First-principles data

Ca2Sr3BaO6 (C2/m)
functional: DFT-r2SCAN
remark: doubtful: the cell and its end members may not have kept one structure
mixing enthalpy with respect to P4/mmm SrCaO2 and P4/mmm BaSrO2: 2.875 meV/atom